DFT results

| Crystal | Symmetry | Method | Result |
|---|---|---|---|
| GaRu2MgSc4 | R-3m, #166 | r²SCAN | energy above the convex hull 86 meV atom⁻¹; cohesive energy 4.64 eV/atom; DOS at the Fermi level 0.46 per eV per atom; unenhanced Sommerfeld coefficient γ 8.72 mJ/(mol K²); crystal density 5.50 g/cm^3 |
| Ti4Au2Ga5 | P2/m | r²SCAN | energy above the convex hull 48 meV atom⁻¹; cohesive energy 4.07 eV/atom; DOS at the Fermi level 0.44 per eV per atom; unenhanced Sommerfeld coefficient γ 11.3 mJ/(mol K²); crystal density 8.70 g/cm^3; formation enthalpy with spin-orbit coupling -0.465 eV/atom |